First-principles data

Ir₃Sr₂O₈ [#166]; DFT-r2SCAN; elongation ratio of the Wulff shape 1; flatness of the Wulff polyhedron 1.36; weighted surface energy of the Wulff shape 1.067 J m⁻²; formation energy of a 5 nm nanoparticle -1.472 eV/atom; sphericity (Wulff construction) 0.92
Ru₅Mg₂B₄ [#55]; DFT-r2SCAN; elongation ratio of the Wulff shape 1.14; flatness of the Wulff polyhedron 1.13; percentage of total facet area from the dominant form in the equilibrium morphology 24 %; weighted surface energy of the Wulff shape 2.447 J m⁻²; formation energy of a 5 nm nanoparticle -0.169 eV/atom; sphericity (Wulff construction) 0.95
VCr₂O₆ [#136]; DFT-r2SCAN; elongation ratio of the Wulff shape 1.55; flatness of the Wulff polyhedron 1; percentage of total facet area from the dominant form in the equilibrium morphology 53 %; weighted surface energy of the Wulff shape 0.97 J m⁻²; formation energy of a 5 nm nanoparticle -2.284 eV/atom; sphericity (Wulff construction) 0.91
Nb₃Hf₃N [#227]; DFT-r2SCAN; elongation ratio of the Wulff shape 1; flatness of the Wulff polyhedron 1; percentage of total facet area from the dominant form in the equilibrium morphology 42 %; weighted surface energy of the Wulff shape 1.999 J m⁻²; formation energy of a 5 nm nanoparticle -0.252 eV/atom; sphericity (Wulff construction) 0.96
RbCu2Se2 [I4/mmm]; r2SCAN+rVV10; elongation ratio of the Wulff shape 1; flatness of the Wulff polyhedron 1.213; weighted surface energy of the Wulff shape 0.42 J m⁻²; formation energy of a 5 nm nanoparticle -0.573 eV/atom; sphericity (Wulff construction) 0.89
Bi₂Ca₅SrBaSiO₆ [#63]; DFT-r2SCAN; elongation ratio of the Wulff shape 1.09; sphericity (Wulff construction) 0.79; formation energy of a 5 nm nanoparticle -2.491 eV/atom
Mo₂TaB₂ [#127]; r2SCAN+rVV10; elongation ratio of the Wulff shape 1; flatness of the Wulff polyhedron 1.06; percentage of total facet area from the dominant form in the equilibrium morphology 38 %; weighted surface energy of the Wulff shape 3.18 J m⁻²; formation energy of a 5 nm nanoparticle -0.221 eV/atom; sphericity (Wulff construction) 0.95